At the r2SCAN level, PdBaTeO6 (space group P312) shows an average Ba vibrational frequency ωav of 95 cm-1, an average Pd vibrational frequency ωav of 266 cm-1, an average Te vibrational frequency ωav of 248 cm-1 and an average O vibrational frequency ωav of 456 cm-1.

At the r2SCAN level, Zr2NiS4 (space group Cm) shows an average Ni vibrational frequency ωav of 169 cm-1, an average Zr vibrational frequency ωav of 161 cm-1 and an average S vibrational frequency ωav of 273 cm-1.